Calculated properties

| compound | symmetry | method | bulk-to-shear modulus ratio | longitudinal elastic wave velocity (v_l) [km s⁻¹] | transverse speed of sound [km s⁻¹] | average sound velocity [km s⁻¹] | Debye temperature θ_D [K] | κ_min [W/mK] |
|---|---|---|---|---|---|---|---|---|
| SrZrN2 | R-3m | r2SCAN meta-GGA | 1.39 | 7.35 | 4.45 | 4.92 | 600 | 1.5 |